Simulation summary

PET-OMAD-S+D3(BJ) (machine-learned potential) run on GaAlP2 (R3m) finished: cell volume (hexagonal axes, 12 atoms) = 237.1 Å³
r²SCAN+rVV10 run on 1T'-molybdenum ditelluride finished: cell volume = 312.6 Å³, number of formula units Z = 4